Simulation summary

r2SCAN+rVV10 predicts that PbAg₂SrGe (C2, no. 5) has a unit cell volume of 239.3 Å³ and a number of atoms in the cell of 10.
RPBE predicts that TiSi (Cmmm) has a unit cell volume of 59.62 Å³, a number of atoms in the cell of 4 and a volume per atom of 14.90 Å³.